Compound & Space group & Method & Result \\
\hline
Pd12ZrGe2Si3 & P-6, no. 174 & r2SCAN & volume of the conventional unit cell 269.4 Å³; number of atoms in the cell 18 \\
CaAt2 & P-3m1 & HSE06+D3 & unit cell volume 134.5 Å³; number of atoms in the cell 3 \\
TaW3Si8 & Immm, no. 71 & r2SCAN & unit cell volume (Z = 2) 328.2 Å³ \\
InScN2 & P4/mmm, no. 123 & LDA & cell volume 46.77 Å³; number of formula units Z 1 \\
ReInAl2 & I4/mmm, no. 139 & r2SCAN-L & volume of the unit cell (Z = 2) 129.3 Å³; volume per atom 16.16 Å³ \\
CdZn2SSe2 & Cm & LDA & unit cell volume (Z = 2) 269.3 Å³ \\
WGe2SiO8 & P3, no. 143 & rev-vdW-DF2 & unit cell volume (Z = 1) 241.3 Å³ \\
AuCd2InSe4 & Cm & PBEsol & unit cell volume 438.8 Å³; number of formula units Z 2; volume per atom 27.42 Å³ \\